{"formula": "Ga9Mn3Y", "sg": "#12", "case": "-1.5% uniaxial deformation along [001]", "xc": "PBEsol+DMFT", "electronic specific heat coefficient C_el/T [mJ/(mol K²)]": 62.27}
{"formula": "Pt2Ag3NiIr", "sg": "#8", "xc": "PBEsol+DMFT", "electronic specific heat coefficient C_el/T [mJ/(mol K²)]": 23.121}
{"formula": "ZrFe4Si3", "sg": "#123", "xc": "PBEsol+DMFT", "electronic specific heat coefficient C_el/T [mJ/(mol K²)]": 8.096}
{"formula": "CoIrCaSi2", "sg": "#119", "xc": "PBEsol+DMFT", "electronic specific heat coefficient C_el/T [mJ/(mol K²)]": 4.225}